rhombohedral Mg$_{2}$HfGeO$_{6}$ [R3]
functional: RPA@r2SCAN
energy of mixing ΔE$_{mix}$ (reference states: MgGeO$_{3}$ and MgHfO$_{3}$, both in space group R-3): 27.75 meV atom⁻¹